Task: estimate the r2SCAN+U result for double perovskite Sr2CoFeO6 (Fm-3m).
Answer: density 5.68 g/cm^3 and density of states at the Fermi energy 0.14 per eV per atom

Task: estimate the r2SCAN+rVV10 result for orthorhombic CuS (Cmcm).
Answer: photon-energy span of the optically clear window above the lowest-lying plasmon mode 0.43 eV, energy width of the hyperbolic regime 1.00 eV, chroma 15, lightness L* 51, a* value -4 and b* (yellowness/blueness) -14

Task: estimate the r2SCAN+D4 result for Cl1 F5 I2 Si1 (P1).
Answer: density 3.28 g/cm^3

Task: estimate the DFT (PBE) result for Cr3 Fe1 S6 (R-3).
Answer: largest local moment 2.37 Bohr magnetons, magnetization 0.15 T and energy of the lowest non-ferromagnetic order relative to the ferromagnetic state -51 meV per magnetic atom

Q: What does r2SCAN+rVV10 give for Ac2 O3 (P-3m1)?
A: The density is 9.21 g/cm^3, the energy above the lowest-energy combination of other phases is -476 meV/atom and the cohesive energy per atom is 6.90 eV/atom.
In experiments on it, the density is 9.19 g/cm³ (hexagonal, 293 K).

Task: estimate the r2SCAN+rVV10 result for the (601) facet of Ca3 H2 La8 N9 (C2/m).
Answer: work function Φ 2.08 eV

Q: What does DFT (PBEsol) give for hexagonal CdS (+1.5% biaxial strain parallel to (0001), zero out-of-plane strain)?
A: The average nearest-neighbor distance is 2.551 Å, the shortest Cd–neighbor distance in the first coordination shell is 2.551 Å and the longest Cd bond length in the first coordination shell is 2.553 Å.

Q: What does r2SCAN+rVV10 give for the (102) facet of Ga1 Li1 O4 Zn2 (I-4)?
A: The surface semilocal ionization energy is 6.59 eV and the E_vac − E_CBM (semilocal DFT) is 4.24 eV.

Q: What does HSE06 hybrid DFT give for Bi1 Cl6 Cs2 Cu1 (P63mc)?
A: The computed bandgap is 3.21 eV.

Task: estimate the r2SCAN meta-GGA result for Co1 Fe1 Y1 (Imma).
Answer: √⟨v_F²⟩ 3.74 10⁵ m/s and squared plasma energy (ħω_p)² of the majority spin channel less that of the minority channel 2.2 eV²

Task: estimate the r2SCAN+U result for F7 Fe2 Rb1 (Pmc21).
Answer: density 3.78 g/cm^3 and energy above the lowest-energy combination of other phases 1 meV/atom

Q: What does r2SCAN meta-GGA give for Al5 Ga1 P6 (Pmm2)?
A: The lowest zone-center optical phonon frequency (negative if imaginary) is 87.04 cm-1, the mean electronic dielectric constant ε∞ is 7.641 and the n_avg (long-wavelength limit, mean over directions) is 2.764.